DFT results

DFT (LDA) gives As₄TaW (No. 8) a ΔHf of -0.33 eV/atom.